| compound | symmetry | method | theoretical minimum direct band gap [eV] |
|---|---|---|---|
| Rb$_3$Ca$_2$RhO$_6$ | C2/m, no. 12 | r2SCAN | 0.32 |